formula, space group, theory, remark, result
TiIrO4, P21/c, r2SCAN meta-GGA, -, calculated density 8.01 g/cm3; energy relative to competing phases 16 meV/atom; cohesive energy of the solid 5.98 eV per atom; total DOS at the Fermi energy 0.26 per eV per atom
Al1 Co2 La2, C2/c, r2SCAN meta-GGA, -, calculated density 6.73 g/cm3; cohesive energy of the solid 4.31 eV per atom; total DOS at the Fermi energy 0.686 per eV per atom
amorphous 46.4In2O3–32.1Ga2O3–21.4SnO2 (mol%), -, r²SCAN+rVV10, a learned potential made the glass, mass density (ρ) 6.291 g/cm3; Young's modulus 113.415 GPa; average cation CN 5.254; mean bond length ⟨d⟩ 2.057 Å; ΔE_form -1.861 eV per atom
F30 H11 Li1 N6 Sc12, P1, r2SCAN meta-GGA, -, calculated density 2.75 g/cm3; energy relative to competing phases 26 meV/atom; cohesive energy of the solid 5.26 eV per atom